DFT results

Q: What does r2SCAN + SOC give for NbFeCoAl in F-43m?
A: The m_orb(Co) for M ∥ c is 0.046 μ_B and the local orbital moment on Co for spin quantisation along the a axis is 0.043 μ_B.